r2SCAN+rVV10 predicts that sodium barium uranium selenide (Na3Ba2USe6) (space group C2/m, monoclinic) has a net magnetization of 0.00 Bohr magnetons per atom.
r2SCAN predicts that ZnNbF6 (space group Fm-3m) (-1.5% biaxial strain in the (001) plane, other dimensions held) has a mean NN distance of 1.967 Å, a shortest bond length from Zn to its first coordination sphere of 1.969 Å and a longest Zn bond length in the first coordination shell of 2.018 Å.